Computed values

## Ag₆GeO₈Se [I4₁/amd]
DFT-HSE06 results
calculated smallest direct gap: 0.72 eV
calculated fundamental gap including spin–orbit effects: 0.72 eV
calculated lowest direct energy gap with spin–orbit effects: 0.72 eV

## CrZnO₃ [C2/c]
r2SCAN+U results
elastic stiffness C11: 248 GPa
elastic stiffness C12: 136 GPa
elastic stiffness C13: 119 GPa
elastic stiffness C22: 295 GPa
elastic stiffness C23: 127 GPa
elastic stiffness C33: 308 GPa

## In₅YSr₄ [P4/mmm]
DFT-r2SCAN results
ωp: 4.49 eV
RMS Fermi velocity: 7.12 ×10⁵ m/s
ρλ: 18.4 ×10⁻¹⁶ Ω m²
ħω_p,min: 3.55 eV
largest principal plasma frequency: 4.90 eV
ρλ along the most favorable axis: 15.9 ×10⁻¹⁶ Ω m²

## Pd₂Rh [I4/mmm]
DFT-r2SCAN results
elastic stiffness C11: 342 GPa
elastic stiffness C12: 99.0 GPa
elastic stiffness C13: 159 GPa
elastic stiffness C33: 280 GPa
elastic stiffness C44: 112 GPa
elastic stiffness C66: 60.1 GPa